Computed values

compound & method & remark & result \\
\hline
Al(110)/single-layer α-In₂Se₃ (octahedral In down) & r²SCAN+rVV10 & the sheet didn't stay whole & unrelaxed work of separation W_sep 1.480 J m⁻²; interlayer distance 2.142 angstrom; work function Φ of the contact 4.142 eV \\
Cu(111)/single-layer MoTe₂ & r²SCAN+rVV10 & - & unrelaxed work of separation W_sep 1.061 J m⁻²; interlayer distance 2.528 angstrom; work function Φ of the contact 4.767 eV; change in vacuum level upon adsorption of the 2D material -0.542 eV \\
Sb(0001)/single-layer Sb₂Te₃ & r²SCAN+rVV10 & - & unrelaxed work of separation W_sep 0.364 J m⁻²; interlayer distance 2.899 angstrom; work function Φ of the contact 4.183 eV; change in vacuum level upon adsorption of the 2D material 0.025 eV \\
VN(100)/single-layer MoSSe (Se side down) & r²SCAN+rVV10 & - & unrelaxed work of separation W_sep 0.583 J m⁻²; interlayer distance 3.003 angstrom; work function Φ of the contact 3.775 eV; change in vacuum level upon adsorption of the 2D material 1.047 eV \\
Mo(111)/single-layer WSi₂N₄ & r²SCAN+rVV10 & - & unrelaxed work of separation W_sep 0.470 J m⁻²; interlayer distance 2.82 angstrom; work function Φ of the contact 4.10 eV; change in vacuum level upon adsorption of the 2D material -0.995 eV \\
Mg(0001)/single-layer GaTe & r²SCAN+rVV10 & - & unrelaxed work of separation W_sep 0.255 J m⁻²; interlayer distance 3.49 angstrom; work function Φ of the contact 3.91 eV; change in vacuum level upon adsorption of the 2D material 0.0463 eV \\
Os(101̄0)/single-layer GaSe & r²SCAN+rVV10 & - & unrelaxed work of separation W_sep 1.16 J m⁻²; interlayer distance 2.42 angstrom; work function Φ of the contact 5.13 eV; change in vacuum level upon adsorption of the 2D material -0.837 eV \\
Tl(101̄0)/single-layer WSe₂ & r²SCAN+rVV10 & - & unrelaxed work of separation W_sep 0.379 J m⁻²; interlayer distance 3.118 angstrom; work function Φ of the contact 3.666 eV; change in vacuum level upon adsorption of the 2D material 0.314 eV \\